1. Ca2Ni3O8 in C2/m: r2SCAN+U bulk over shear modulus 2.41, longitudinal sound speed 7.17 km/s, transverse sound speed 3.70 km/s, mean sound speed 4.14 km/s, Debye temperature 554 K, minimum lattice thermal conductivity 1.6 W/(m K)
2. chalcopyrite magnesium silicon arsenide in I-42d, no. 122: DFT (r2SCAN) bulk over shear modulus 2.03, longitudinal sound speed 5.50 km/s, transverse sound speed 3.00 km/s, mean sound speed 3.34 km/s, Debye temperature 348 K, minimum lattice thermal conductivity 0.78 W/(m K)
3. MnF3 in C2/c: r2SCAN+U bulk over shear modulus 1.12, longitudinal sound speed 3.95 km/s, transverse sound speed 2.52 km/s, mean sound speed 2.77 km/s, Debye temperature 354 K, minimum lattice thermal conductivity 0.92 W/(m K)
4. AlSr2SbSe5 in Cmc21, no. 36: r2SCAN+rVV10 bulk over shear modulus 1.86, longitudinal sound speed 3.94 km/s, transverse sound speed 2.20 km/s, mean sound speed 2.45 km/s, Debye temperature 244 K, minimum lattice thermal conductivity 0.52 W/(m K)
5. FeCaOS in P63mc, no. 186: DFT (r2SCAN) bulk over shear modulus 2.40, longitudinal sound speed 5.85 km/s, transverse sound speed 3.03 km/s, mean sound speed 3.39 km/s, Debye temperature 392 K, minimum lattice thermal conductivity 1.0 W/(m K)
6. InCoAgF6 in P-31c, no. 163: r2SCAN+U bulk over shear modulus 3.41, longitudinal sound speed 3.78 km/s, transverse sound speed 1.73 km/s, mean sound speed 1.95 km/s, Debye temperature 237 K, minimum lattice thermal conductivity 0.67 W/(m K)
7. AlIr2La2 in Immm, no. 71: DFT (r2SCAN) (remark: metallic, and in good metals electrons carry most of the heat) bulk over shear modulus 4.13, longitudinal sound speed 3.67 km/s, transverse sound speed 1.57 km/s, mean sound speed 1.77 km/s, Debye temperature 187 K, minimum lattice thermal conductivity 0.48 W/(m K)
8. CrW6Ti in P4/mmm, no. 123: DFT (r2SCAN) (remark: metallic, and in good metals electrons carry most of the heat) bulk over shear modulus 2.27, longitudinal sound speed 5.25 km/s, transverse sound speed 2.77 km/s, mean sound speed 3.09 km/s, Debye temperature 371 K, minimum lattice thermal conductivity 0.97 W/(m K)
9. Dy3CuSiSe7 in P63: DFT (r2SCAN) bulk over shear modulus 2.05, longitudinal sound speed 3.84 km/s, transverse sound speed 2.09 km/s, mean sound speed 2.33 km/s, Debye temperature 244 K, minimum lattice thermal conductivity 0.55 W/(m K)
10. germanium dioxide in I-4m2, no. 119: DFT (r2SCAN) bulk over shear modulus 1.50, longitudinal sound speed 3.92 km/s, transverse sound speed 2.33 km/s, mean sound speed 2.58 km/s, Debye temperature 298 K, minimum lattice thermal conductivity 0.72 W/(m K) [experiment: GeO2 (amorphous): transverse speed of sound = 2.21 km/s (290 K); GeO2 (rutile, P42/mnm): longitudinal speed of sound = 8.56 km/s (298 K), Debye temperature = 773.3 K (293 K, from elastic constants, Hill average of single-crystal elastic constants, ultrasonic pulse)]
11. YbKP2O7 in P21/c, no. 14: DFT (r2SCAN) bulk over shear modulus 1.50, longitudinal sound speed 4.31 km/s, transverse sound speed 2.56 km/s, mean sound speed 2.83 km/s, Debye temperature 340 K, minimum lattice thermal conductivity 0.85 W/(m K)
12. Rh2YGe2 in P4/nmm, no. 129: DFT (r2SCAN) (remark: metallic, and in good metals electrons carry most of the heat) bulk over shear modulus 3.35, longitudinal sound speed 5.06 km/s, transverse sound speed 2.34 km/s, mean sound speed 2.64 km/s, Debye temperature 302 K, minimum lattice thermal conductivity 0.80 W/(m K)
13. Hf8C3N4 in C2/m, no. 12: DFT (r2SCAN) (remark: metallic, and in good metals electrons carry most of the heat) bulk over shear modulus 1.41, longitudinal sound speed 6.01 km/s, transverse sound speed 3.63 km/s, mean sound speed 4.01 km/s, Debye temperature 511 K, minimum lattice thermal conductivity 1.4 W/(m K)
14. Ca2MgPtAl3Ge2 in Amm2: DFT (r2SCAN) (remark: metallic, and in good metals electrons carry most of the heat) bulk over shear modulus 1.40, longitudinal sound speed 5.56 km/s, transverse sound speed 3.36 km/s, mean sound speed 3.72 km/s, Debye temperature 413 K, minimum lattice thermal conductivity 0.95 W/(m K)
15. V2Sr5N6 in C2/c, no. 15: DFT (r2SCAN) bulk over shear modulus 2.18, longitudinal sound speed 5.46 km/s, transverse sound speed 2.91 km/s, mean sound speed 3.25 km/s, Debye temperature 374 K, minimum lattice thermal conductivity 0.94 W/(m K)
16. Ta2Nb3W3 in Immm: DFT (r2SCAN) (remark: metallic, and in good metals electrons carry most of the heat) bulk over shear modulus 3.29, longitudinal sound speed 4.70 km/s, transverse sound speed 2.19 km/s, mean sound speed 2.46 km/s, Debye temperature 284 K, minimum lattice thermal conductivity 0.76 W/(m K)